Simulation summary

LDA predicts that a neutral Mg vacancy in Mg3Zr in P63/mmc (24-atom cell) has a density of electronic states g(E) within roughly 0.4 eV on either side of the Fermi level of 0.771 states/eV per atom.

PBEsol gives Hg4Pd5 in I4/mmm a density of electronic states g(E) within roughly 0.4 eV on either side of the Fermi level of 0.463 states/eV per atom.

BLYP predicts that LaCuAuGaGe in Imm2 (1 + 1 superlattice) has a density of electronic states g(E) within roughly 0.4 eV on either side of the Fermi level of 0.378 states/eV per atom.

PBEsol predicts that TaNb2IrNi2 in I4/mmm has a density of electronic states g(E) within roughly 0.4 eV on either side of the Fermi level of 0.921 states/eV per atom, a Hill-averaged shear modulus G_H of 76.68 GPa, an isotropic Young's modulus in the Voigt–Reuss–Hill (VRH) scheme of 207.2 GPa, a max. Γ phonon freq. (computed cell) of 246.2 cm-1, a Nb3IrNi2–Ta3IrNi2 mixing energy (P4/mmm endmembers as reference) of -1.488 meV atom⁻¹ and a ν (Hill average) of 0.351.

AM05 predicts that In3S4 in Fd-3m (+2% biaxial strain in the (001) plane, other dimensions held) has a density of electronic states g(E) within roughly 0.4 eV on either side of the Fermi level of 0.343 states/eV per atom.

optB88-vdW gives the W(Ta) defect (site 1 of 2) in 6R-tantalum(IV) selenide (1 in 8) a density of electronic states g(E) within roughly 0.4 eV on either side of the Fermi level of 0.606 states/eV per atom.

LDA predicts that Mg3Ag2Al7 in R-3m has a density of electronic states g(E) within roughly 0.4 eV on either side of the Fermi level of 0.337 states/eV per atom.

LDA gives Sc6AlGaO in P4/nmm a density of electronic states g(E) within roughly 0.4 eV on either side of the Fermi level of 0.988 states/eV per atom.

optB88-vdW predicts that the neutral v(Ti) defect in TiTaCo3Cu in R3m (24-atom cell) has a density of electronic states g(E) within roughly 0.4 eV on either side of the Fermi level of 1.326 states/eV per atom, a spin polarization near the Fermi level of -10.44 %, a net spin magnetic moment per cell of 2.754 Bohr magnetons and a largest local magnetic moment (spin contribution) of 0.601 Bohr magnetons.

r2SCAN predicts that Hf3NbSe8 in P-6m2 (on the lattice of Mo3NbSe8) has a density of electronic states g(E) within roughly 0.4 eV on either side of the Fermi level of 0.351 states/eV per atom.

PBEsol predicts that the neutral Co(B) defect in Fe7CoB4 in Amm2 (36-atom cell) has a density of electronic states g(E) within roughly 0.4 eV on either side of the Fermi level of 0.952 states/eV per atom, a spin polarization near the Fermi level of -2.73 %, a net spin magnetic moment per cell of 36.49 Bohr magnetons and a largest local magnetic moment (spin contribution) of 1.890 Bohr magnetons.

LDA gives MoIr3 in Pm-3m a density of electronic states g(E) within roughly 0.4 eV on either side of the Fermi level of 0.776 states/eV per atom.